First-principles data

When Au3BiSe4 (I-42m) is calculated with r²SCAN, the ΔE_f is 0.01 eV atom⁻¹.